trigonal Al2Pd3NiLa2 (P3m1, #156); r2SCAN meta-GGA; E_above_hull 46 meV/atom; cohesive energy 4.79 eV atom⁻¹; total density of states (TDOS) at EF 0.54 per eV per atom; unrenormalized Sommerfeld coefficient γ0 10.16 mJ/(mol K²); mass density 7.26 g/cm3
cubic InRb4Ge3Br12 (Im-3m, #229); r2SCAN+rVV10; E_above_hull 62 meV/atom; cohesive energy 2.99 eV atom⁻¹; total density of states (TDOS) at EF 0.10 per eV per atom; unrenormalized Sommerfeld coefficient γ0 4.6 mJ/(mol K²); mass density 4.10 g/cm3
Eu3MoO6 (R-3); r2SCAN meta-GGA; E_above_hull 0.0 meV/atom; cohesive energy 5.87 eV atom⁻¹; total density of states (TDOS) at EF 0.87 per eV per atom; unrenormalized Sommerfeld coefficient γ0 20.6 mJ/(mol K²); mass density 7.13 g/cm3
tetragonal PtMnBiO6 (P42nm, #102); r2SCAN meta-GGA; E_above_hull 140 meV/atom; cohesive energy 4.29 eV atom⁻¹; total density of states (TDOS) at EF 0.15 per eV per atom; unrenormalized Sommerfeld coefficient γ0 3.15 mJ/(mol K²); mass density 8.81 g/cm3; formation energy with SOC -1.114 eV atom⁻¹
In5S8 (F-43m); r2SCAN meta-GGA; E_above_hull 94 meV/atom; cohesive energy 3.38 eV atom⁻¹; total density of states (TDOS) at EF 0.53 per eV per atom; unrenormalized Sommerfeld coefficient γ0 16.4 mJ/(mol K²); mass density 4.44 g/cm3
W3Ni2N (P4132); r2SCAN meta-GGA; E_above_hull 0.0 meV/atom; cohesive energy 6.52 eV atom⁻¹; total density of states (TDOS) at EF 0.39 per eV per atom; unrenormalized Sommerfeld coefficient γ0 5.46 mJ/(mol K²); mass density 15.6 g/cm3; formation energy with SOC -0.172 eV atom⁻¹
orthorhombic ordered Ta0.5Nb0.5As (Imm2, #44); r2SCAN meta-GGA; E_above_hull 0.0 meV/atom; cohesive energy 5.75 eV atom⁻¹; total density of states (TDOS) at EF 0.05 per eV per atom; unrenormalized Sommerfeld coefficient γ0 0.26 mJ/(mol K²); mass density 10.07 g/cm3; formation energy with SOC -0.716 eV atom⁻¹
rhombohedral Sc8Ge3PSe4 (R-3m, #166); r2SCAN meta-GGA; E_above_hull 0.0 meV/atom; cohesive energy 5.12 eV atom⁻¹; total density of states (TDOS) at EF 0.19 per eV per atom; unrenormalized Sommerfeld coefficient γ0 7.0 mJ/(mol K²); mass density 4.67 g/cm3
monoclinic Zn11NiSr (C2/m, #12); r2SCAN meta-GGA; E_above_hull 67 meV/atom; cohesive energy 1.91 eV atom⁻¹; total density of states (TDOS) at EF 0.39 per eV per atom; unrenormalized Sommerfeld coefficient γ0 12.0 mJ/(mol K²); mass density 7.17 g/cm3
rhombohedral Y3La5S8 (R-3m, #166); r2SCAN meta-GGA; E_above_hull 9 meV/atom; cohesive energy 5.84 eV atom⁻¹; total density of states (TDOS) at EF 0.50 per eV per atom; unrenormalized Sommerfeld coefficient γ0 18.9 mJ/(mol K²); mass density 5.30 g/cm3
orthorhombic RhAg3F8 (C222, #21); r2SCAN meta-GGA; E_above_hull 42 meV/atom; cohesive energy 3.20 eV atom⁻¹; total density of states (TDOS) at EF 0.25 per eV per atom; unrenormalized Sommerfeld coefficient γ0 7.1 mJ/(mol K²); mass density 4.83 g/cm3
trigonal Al6PdMg2 (P-3m1, #164); r2SCAN meta-GGA; E_above_hull 88 meV/atom; cohesive energy 3.41 eV atom⁻¹; total density of states (TDOS) at EF 0.31 per eV per atom; unrenormalized Sommerfeld coefficient γ0 6.66 mJ/(mol K²); mass density 3.28 g/cm3